cubic GaP(100)/cubic ZnS(100) interface, lattice match 2 | r²SCAN+rVV10 with HSE06 band edges (remark: this method missed its lab check) | conduction offset (film less substrate) -0.46 eV